Computed values

Ni2Mn2Cr2O9 [P-3c1] (temperature: 300) was studied in r2SCAN+U (remark: without scattering by spins), where its largest principal value of the r2SCAN+U BTE lattice thermal conductivity tensor at room temperature equals 27.89 W/m-K, its κl,avg (300 K, isotopically pure, BTE, r²SCAN+U) equals 27.82 W/m-K, its a-axis lattice thermal conductivity κ_lat at room temperature (r2SCAN+U, phonon BTE) equals 26.75 W/m-K, its b-axis κL at room temperature from the phonon BTE with r2SCAN+U equals 26.75 W/m-K and its c-axis lattice thermal conductivity at room temperature from the Boltzmann transport equation with r2SCAN+U equals 27.89 W/m-K.
PbFCl-type LaSF(001) deposited on cubic MgAl2O4(100) was studied in r2SCAN+rVV10 with HSE06 band edges, where its band offset VBM(LaSF) − VBM(MgAl2O4) equals 1.54 eV and its band offset CBM(LaSF) − CBM(MgAl2O4) equals -3.38 eV.
Ti3CoIr2 [P4/mmm] was studied in r2SCAN meta-GGA, where its average Bader volume per Ti atom equals 9.2 Å³, its average Bader volume per Co atom equals 16.2 Å³ and its average Bader volume per Ir atom equals 21.2 Å³.
BaHKO4Si [P21, no. 4] was studied in r2SCAN meta-GGA, where its zz component of the K electric-field-gradient tensor in its principal axis system equals 1.77 ×10²¹ V/m², its EFG asymmetry parameter η at the K site equals 0.68, its magnitude of e²qQ/h at the K site equals 2.58 MHz, its highest-frequency K NQR line equals 1.39 MHz, its zz component of the Ba electric-field-gradient tensor in its principal axis system equals -12.0 ×10²¹ V/m² and its EFG asymmetry parameter η at the Ba site equals 0.36.
Within r2SCAN with spin–orbit coupling, Mg2Se4Si [I-42m, no. 121] is found to have a band gap Eg including spin-orbit coupling (r2SCAN) of 3.25 eV.
Pr3Si2 (praseodymium silicide) [P4/mbm, no. 127] was studied in r2SCAN meta-GGA, where its bulk modulus B equals 65 GPa.
Sr4ThC9 (strontium thorium carbide) [Im-3m, no. 229] was studied in r2SCAN meta-GGA, where its ρ_calc equals 4.77 g/cm³, its energy above the lowest-energy combination of other phases equals 40 meV/atom and its E_coh equals 6.00 eV atom⁻¹.
a Hf3Ta gate on a-Al2O3 was studied in r2SCAN with HSE06 band edges (remark: a learned potential made the glass; doubtful), where its Schottky barrier to the valence band equals 4.783 eV.
Ir8Li3CuGe4 (iridium lithium copper germanide) [I4/mmm, no. 139] was studied in GGA-PBEsol, where its elastic stiffness c33 equals 331.4 GPa, its elastic stiffness c44 equals 77.15 GPa, its Poisson's ratio (Hill) equals 0.305, its longitudinal sound velocity vl (polycrystalline) equals 4.634 km s⁻¹, its aggregate shear-wave velocity VS equals 2.456 km s⁻¹ and its θD from the mean sound velocity equals 348.0 K.
Within r2SCAN+U, AsNi3O8V [C2/m, no. 12] is found to have an elastic constant C44 of 79.7 GPa, an elastic constant C55 of 68.4 GPa, an elastic constant C66 of 69.9 GPa, an elastic constant C15 of -0.8 GPa, an elastic constant C25 of -0.3 GPa and an elastic constant C35 of 2.0 GPa.
The (102) surface of LiZn2GaSe4 [I-42m] was studied in r2SCAN meta-GGA, where its surface energy per unit area equals 0.45 J/m².
Sr2MgRuO6 (strontium magnesium ruthenium oxide) [R-3, no. 148] was studied in r2SCAN meta-GGA, where its average Bader volume per Sr atom equals 15.7 Å³, its average Bader volume per Mg atom equals 4.3 Å³, its average Bader volume per Ru atom equals 8.9 Å³ and its average Bader volume per O atom equals 12.7 Å³.